{"formula": "monoclinic O6Rb3TmY2", "sg": "C2/m", "xc": "DFT (r2SCAN)", "cell volume [Å³]": 404.2, "number of formula units Z": 2}
{"formula": "rhombohedral B4CCl6O", "sg": "R3m", "xc": "rev-vdW-DF2", "cell volume (hexagonal axes) [Å³]": 765.7, "number of formula units Z": 3, "volume per atom [Å³]": 21.27}
{"formula": "tetragonal In3O2Y6", "sg": "I4/mmm", "xc": "rMS-RPBEl", "cell volume (Z = 2) [Å³]": 548.0, "volume per atom [Å³]": 24.91}
{"formula": "monoclinic chromium(II) fluoride (CrF2)", "sg": "P2_1/c", "xc": "optB86b-vdW", "cell volume [Å³]": 78.96, "number of formula units Z": 2}